{"formula": "MnO", "sg": "P321, trigonal", "case": "transition: Néel", "xc": "r2SCAN+U fit to orders, mean field", "mean-field Néel temperature by the fit to orders [K]": 920}
{"formula": "BaFe2O4", "sg": "Ima2, orthorhombic", "case": "transition: Néel", "xc": "r2SCAN+U fit to orders", "mean-field Néel temperature by the fit to orders [K]": 1286, "Curie-Weiss temperature by the fit to orders [K]": -1331, "magnon bandwidth by the fit to orders [meV]": 132, "magnon speed by the fit to orders [km/s]": 36.6}
{"formula": "Rb2Fe4Se3S3", "sg": "Pm, monoclinic", "case": "transition: Néel", "xc": "r2SCAN+rVV10 fit to orders, mean field", "mean-field Néel temperature by the fit to orders [K]": 1967}
{"formula": "Sr2CrOsO6", "sg": "P4/mcc, tetragonal", "case": "transition: Néel", "xc": "r2SCAN+U fit to orders", "mean-field Néel temperature by the fit to orders [K]": 911, "Curie-Weiss temperature by the fit to orders [K]": -1243, "magnon bandwidth by the fit to orders [meV]": 173, "magnon speed by the fit to orders [km/s]": 57.0}